Bi4Ti3O12 in Pc, O vacancy, site 2a at 0.57 0.46 0.67
functional: DD-RSH-CAM
remark: further charges may be stable
transition level above valence band (+2/0): 3.38 eV
transition level below conduction band (+2/0): 1.02 eV

BiSbTe in Pnma, electrons
functional: r²SCAN + spin-orbit coupling
remark: The undoped crystal's own electrons and holes change the coefficient by 10 μV/K or more up to 10²⁰ per cm³ at 300 K, up to 10²⁰ at 600 K and up to 10²⁰ at 900 K, and the second set's often at heavier doping and lower temperature too. Those values hang on the overlap, and on giving electrons and holes the same relaxation time. r2SCAN can close a real gap. HSE06 gives these bands no gap
Seebeck coefficient at 600 K (doping 1e+18 per cm³): -22 μV/K
Seebeck coefficient at 600 K (doping 1e+19 per cm³): -25 μV/K
Seebeck coefficient at 600 K (doping 1e+20 per cm³): -58 μV/K
Seebeck coefficient at 600 K (doping 1e+21 per cm³): -70 μV/K

a-Ge₃₀Te₂₆Se₂₀S₂₄ (at.%)
functional: r²SCAN+rVV10
remark: a learned potential made the glass
electronic dielectric constant: 7.90
static dielectric constant: 12.3

hexagonal La₂O₃ in P-3m1, Si at the La position neighboring N at the O position
functional: HSE06
remark: the host may rearrange around N_O(+1)
binding energy (positive if they attract) (N_O(+1) + Si_La(+1) → N_O–Si_La(+2)): 0.68 eV

MnTiO4 in I41md
functional: SCAN
largest atomic moment: 2.34 μB
magnetisation: 0.00 T
lead of parallel spins over the best other order: -19 meV per magnetic atom

monoclinic Li₂O₂ in C2/m
functional: r²SCAN
elastic constant (C44): 36.8 GPa
elastic constant (C55): 64.4 GPa
elastic constant (C66): 22.1 GPa
elastic constant (C15): -20.7 GPa
elastic constant (C25): 2.2 GPa
elastic constant (C35): 4.0 GPa

P63/mmc Ru(0001) on P42/m La2Pd2O5(110)
functional: r²SCAN+rVV10 with HSE06 band edges
remark: this method failed a lab check: a barrier's change between two metals on one substrate
electron barrier: 0.81 eV
hole barrier: 2.05 eV

triclinic C₁₆H₁₂ClFO₃S in P-1
functional: r²SCAN+rVV10
electrons per atom (filled shells, C 2p): 2.7
band centre from the valence band top (filled shells, C 2p): -4.82 eV
electrons per atom (filled shells, H 1s): 0.7
band centre from the valence band top (filled shells, H 1s): -5.34 eV
electrons per atom (filled shells, O 2p): 4.5
band centre from the valence band top (filled shells, O 2p): -4.06 eV

rhombohedral BaPbF₆ in R-3m
functional: r²SCAN shifted to the HSE06 gap
refractive index at long wavelengths: 1.57
electronic permittivity: 2.48
refractive index at 589 nm: 1.59
birefringence at long wavelengths: 0.049
birefringence at 589 nm: 0.051
Abbe number: 51

tetragonal AgMg₂InTe₄ in I-42m
functional: r²SCAN+rVV10
isochoric specific heat at 298 K: 0.244 J/(g K)

Ba3Zn4Sn4 in Immm
functional: r²SCAN
colour CIELAB (L*): 79
colour CIELAB (a*): -3
colour CIELAB (b*): 4
colour CIELAB (C*): 5

tetragonal BaZnAsF in P4/nmm, Al at the Zn position
functional: r²SCAN with HSE06 band edges
remark: further charges may be stable
transition level above valence band (+1/0): 0.99 eV
transition level below conduction band (+1/0): 0.01 eV